Task: estimate the r2SCAN result for Ag2PbAlF8 (P-1, no. 2).
Answer: net spin moment 0.08 μ_B/atom